First-principles data

Crystal & Symmetry & System & Theory & Result \\
\hline
CrWV6 & Cmmm, orthorhombic & - & r2SCAN & abs(m_spin) on Cr (SOC) 1.48 μ_B \\
YP5 & P2_1/m, monoclinic & under uniaxial strain of +2% in the [100] direction & HSE06 & volume per atom 20.4 Å³/atom \\
CeSrLi2Cl8 & P2/m, monoclinic & - & r2SCAN+rVV10 shifted to the HSE06 gap & n (λ = 589 nm, E at 42° to a) 1.82; refractive index for 589 nm light polarised parallel to the b-axis 1.86; index of refraction at 589 nm for light polarized 38° from the c-axis 1.93 \\
Al5Y9S21 & R3, rhombohedral & - & r2SCAN & avg. Bader charge (Y) 2.06 e; avg. Bader charge (Al) 2.36 e; avg. Bader charge (S) -1.45 e \\
Li4NAt & Pbcm, orthorhombic & - & r2SCAN & avg. Bader charge (Li) 0.87 e; avg. Bader charge (N) -2.52 e; avg. Bader charge (At) -0.95 e \\
Co2CaSi2 & I4/mmm, tetragonal & - & r2SCAN & plasma energy 4.15 eV; Fermi velocity vF (rms) 5.55 ×10⁵ m/s; ρ·λ 16.2 ×10⁻¹⁶ Ω m²; minimum unscreened plasma frequency 3.72 eV; maximum plasma frequency 4.91 eV; ρλ along the most favorable axis 12.8 ×10⁻¹⁶ Ω m² \\
CdCu2SiSeTe3 & Cm, monoclinic & under uniaxial strain of -3% in the [100] direction & HISS & lowest optical phonon frequency at Γ (imaginary shown as negative) 48.92 cm⁻¹ \\
cubic Laves phase Co2Lu & - & - & r2SCAN & unscreened intraband plasma energy 3.53 eV; lowest plasmon energy 15.44 eV; plasmonic figure of merit −ε′/ε″ at 633 nm 0.02; total solar absorptance of an opaque surface 39 %; luminous transmittance T_lum for a 10 nm thin film 17 %; mean interband ε″ (800–2500 nm) 40 \\